Calculated properties

phenacite (Be₂SiO₄); HSE06+D3; total (electronic + ionic) dielectric constant: 5.8; vs experiment: static permittivity 6.22